DFT results

1. trigonal ordered Zn0.5Hg0.5Se0.5Te0.5 (P3m1): PBE cell volume 121.4 Å³, number of atoms in the cell 4
2. monoclinic NbVSn2S6Se2 (Cm): PET-OMat-S (machine-learned potential) conventional cell volume 574.3 Å³, number of formula units Z 2, volume per atom 23.93 Å³
3. rhombohedral Ga3Al2P5 (R3m): PBEsol cell volume (hexagonal axes) 607.9 Å³, number of formula units Z 3, volume per atom 20.26 Å³
4. Pt4Au (I4/m): PBEsol unit cell volume 154.0 Å³, number of formula units Z 2
5. orthorhombic Sr3AgNb3O11 (Cmc21): r2SCAN volume of the conventional unit cell 1043 Å³, number of atoms in the cell 72
6. tetragonal germanium monophosphide: r2SCAN cell volume 71.53 Å³, number of formula units Z 2
7. triclinic Fe4Sb5O13 (P-1): HISS (remark: not the ground state) unit cell volume (Z = 2) 646.1 Å³
8. orthorhombic MnGa2N3 (Cmc21): r2SCAN unit cell volume (Z = 4) 277.7 Å³
9. Ta4SiTe4 (Ibam): r2SCAN+rVV10 conventional cell volume (36 atoms) 946.1 Å³
10. orthorhombic barium hexafluoroplumbate(IV) (Cmme): r2SCAN+rVV10 conventional cell volume 480.3 Å³, number of formula units Z 4
11. CsHgBr3 (P63/mmc): PET-OMat-S+D3(BJ) (machine-learned potential) conventional cell volume 354.9 Å³, number of atoms in the cell 10
12. tetragonal Mg3PbO4 (I4mm): PBE+D3(BJ) cell volume V 262.4 Å³, number of formula units Z 2
13. HfCdMg2 (P4/mmm): BEEF-vdW cell volume V (4 atoms) 85.74 Å³, volume per atom 21.43 Å³
14. monoclinic Hg2BeTe3 (Cc): r2SCAN volume of the unit cell (Z = 4) 730.1 Å³
15. KPH (P1): r2SCAN (remark: doubtful: two programs disagree under PBEsol) volume of the conventional unit cell (Z = 2) 152.1 Å³
16. cotunnite-type thorium disulphide: RPBE unit cell volume (12 atoms) 277.7 Å³
17. trigonal Pb2Bi2Te5 (P-3m1): HSE06+D3 volume of the unit cell (9 atoms) 291.8 Å³
18. tetragonal NaAlTe2 (I4/mcm): PBEsol cell volume V 446.9 Å³, number of atoms in the cell 16
19. MgZnSeS (Cc): BEEF-vdW unit cell volume 378.0 Å³, number of atoms in the cell 16
20. rhombohedral GeBiSbSe4 (R3m): rev-vdW-DF2 cell volume V (hexagonal axes, Z = 3) 559.5 Å³, volume per atom 26.64 Å³
21. orthorhombic TiNbO4 (Pmma): MACE-MPA-0 (machine-learned potential) unit cell volume (12 atoms) 222.2 Å³
22. rhombohedral ordered Hg0.25Zn0.75S0.25Te0.75 (R3m): PBEsol unit cell volume (hexagonal axes) 653.8 Å³, number of atoms in the cell 24
23. YCu2BiO2Se2 (Cmm2): r2SCAN conventional cell volume (Z = 6) 807.5 Å³, volume per atom 16.82 Å³
24. rhombohedral scandium(III) iodide (R-3): PET-OMat-S+D3(BJ) (machine-learned potential) unit cell volume (hexagonal axes, 24 atoms) 892.1 Å³
25. tetragonal NiPd2Zn5 (I4/mmm): r2SCAN volume of the conventional unit cell 213.1 Å³, number of atoms in the cell 16
26. hexagonal AuRhO2 (P63/mmc): LDA conventional cell volume (8 atoms) 97.27 Å³
27. rhombohedral VSi3C4 (R3m): r2SCAN unit-cell volume (hexagonal axes, Z = 3) 256.1 Å³
28. trigonal Sb3Ga3N4As2 (P3m1): PBEsol unit cell volume (Z = 1) 222.0 Å³
29. monoclinic Fe3PdSb8 (P2/m): r2SCAN cell volume V 256.9 Å³, number of formula units Z 1
30. orthorhombic SrVO3F (Pnma): r2SCAN cell volume V 323.8 Å³, number of atoms in the cell 24
31. NaSrHfNbO6 (F-43m): HSE06 volume of the conventional unit cell 524.4 Å³, number of formula units Z 4
32. hexagonal CsEuI3 (P63/mmc): PBE+U volume of the unit cell (Z = 2) 530.7 Å³